Simulation summary

| crystal | symmetry | theory | result |
|---|---|---|---|
| CuAl3As2Se2 | P-4m2 | DFT-r2SCAN | cell volume V (8 atoms) 177.8 Å³ |
| Hg₃Se₂Te | P3m1, #156 | Stillinger-Weber (force field) | conventional cell volume (Z = 2) 359.0 Å³ |
| In₃Ca₇O₂ | Cmmm, #65 | DFT-PBEsol | cell volume (Z = 2) 552.3 Å³ |
| RhLaTe | F-43m, #216 | DFT-r2SCAN | volume of the conventional unit cell (12 atoms) 306.2 Å³ |
| Cu₂Ca₄O₇ | P2₁/c, #14 | r2SCAN+U | unit-cell volume (Z = 2) 315.4 Å³ |
| Ru₅Ge | P2/m, #10 | DFT-r2SCAN | volume of the unit cell (6 atoms) 82.66 Å³ |
| Sr2SI2 | C2/m | PET-OMAD-S+D3(BJ) (machine-learned potential) | cell volume 335.8 Å³; number of formula units Z 2 |
| Al₇Ga₃Se₁₅ | Cm, #8 | DFT-r2SCAN | conventional cell volume 4348 Å³; number of atoms in the cell 100; volume per atom 43.48 Å³ |
| RbH₂ZnOI₃ | Cc, #9 | DFT-PBEsol | unit cell volume (Z = 4) 912.8 Å³; volume per atom 28.53 Å³ |
| SnNi₂Pd | Fm-3m, #225 | revPBE | cell volume V (16 atoms) 234.3 Å³; volume per atom 14.64 Å³ |
| AlGa₃NP₃ | Pmm2, #25 | r2SCAN+SOC | cell volume 142.3 Å³; number of atoms in the cell 8 |
| InTi₃ | Pm-3m, #221 | PET-OMat-S (machine-learned potential) | unit cell volume (4 atoms) 72.33 Å³; volume per atom 18.08 Å³ |
| MgBa₂N₆C₆O₆ | R-3, #148 | DFT-HSE06 | unit cell volume (hexagonal axes, Z = 3) 725.7 Å³; volume per atom 11.52 Å³ |
| HoTiCo11 | Imm2 | DFT-PBE | unit-cell volume 322.4 Å³; number of formula units Z 2 |
| Sr2HfSe4 | P21/m | DFT-HSE06 | unit cell volume (14 atoms) 434.1 Å³ |
| Co₆HfGe₃Si₃ | P-6m2, #187 | DFT-PBEsol | unit cell volume (13 atoms) 157.9 Å³ |
| pyrite-type RuS2 | Pa-3 | DFT-PBE | unit-cell volume (Z = 4) 180.2 Å³ |
| B2 ZnY | Pm-3m, #221 | DFT (LDA) | unit cell volume 41.94 Å³; number of formula units Z 1 |
| PtSTe | F-43m, #216 | DFT-PBEsol | cell volume 1185 Å³; number of atoms in the cell 48 |
| TiCdYbSbO₇ | Imma, #74 | DFT-r2SCAN | cell volume V 526.7 Å³; number of atoms in the cell 44 |
| LaCN₂F | P2₁/m, #11 | DFT-PBEsol | cell volume V 131.2 Å³; number of formula units Z 2 |
| Mn₅NiAc₆O₁₈ | P-3, #147 | r2SCAN+U | cell volume V 373.8 Å³; number of atoms in the cell 30; volume per atom 12.46 Å³ |
| Zn₆Cd₄Se₃STe₆ | Cm, #8 | Stillinger-Weber (force field) | unit cell volume 1107 Å³; number of atoms in the cell 40 |
| Ti₃HfP₂ | I4mm, #107 | AM05 | volume of the conventional unit cell 179.5 Å³; number of formula units Z 2 |